Simulation summary

Compound, Functional, Remark, S_vib at T = 300 K [k_B per atom], Zero-point vibrational energy [meV/atom]
amorphous Ga52Si28W20 oxide, r²SCAN+rVV10, a learned potential made the glass; the cells have voids, 2.27, 81.9